Computed values

Within r2SCAN, Y5In2O (space group Pnma) is found to have a mean atoms-in-molecules (AIM) charge on Y of 1.22 e, a mean atoms-in-molecules (AIM) charge on In of -2.27 e and a mean atoms-in-molecules (AIM) charge on O of -1.57 e.
ScB4 (space group P4/mbm) was studied in r2SCAN, where its mean atoms-in-molecules (AIM) charge on Sc equals 1.71 e and its mean atoms-in-molecules (AIM) charge on B equals -0.43 e.
NbWZn4 (space group F-43m) was studied in r2SCAN, where its mean atoms-in-molecules (AIM) charge on Nb equals 0.94 e, its mean atoms-in-molecules (AIM) charge on W equals -0.12 e and its mean atoms-in-molecules (AIM) charge on Zn equals -0.20 e.
CsNaZrCl6 (space group P-31c) was studied in r²SCAN+rVV10, where its mean atoms-in-molecules (AIM) charge on Cs equals 0.90 e, its mean atoms-in-molecules (AIM) charge on Na equals 0.88 e, its mean atoms-in-molecules (AIM) charge on Zr equals 2.47 e and its mean atoms-in-molecules (AIM) charge on Cl equals -0.71 e.
CaLa3In2 (space group Pmma) was studied in r2SCAN, where its mean atoms-in-molecules (AIM) charge on Ca equals 1.19 e, its mean atoms-in-molecules (AIM) charge on La equals 0.95 e and its mean atoms-in-molecules (AIM) charge on In equals -2.02 e.
Within r2SCAN, AcPtSn2 (space group Cmcm) is found to have a mean atoms-in-molecules (AIM) charge on Ac of 1.72 e, a mean atoms-in-molecules (AIM) charge on Pt of -1.50 e and a mean atoms-in-molecules (AIM) charge on Sn of -0.11 e.
Within r2SCAN, alpha-Ce3Al is found to have a mean atoms-in-molecules (AIM) charge on Ce of 0.41 e and a mean atoms-in-molecules (AIM) charge on Al of -1.22 e.
Tl2Mn3Te6 (space group C2/m) was studied in r²SCAN+rVV10, where its mean atoms-in-molecules (AIM) charge on Tl equals 0.43 e, its mean atoms-in-molecules (AIM) charge on Mn equals 0.94 e and its mean atoms-in-molecules (AIM) charge on Te equals -0.61 e.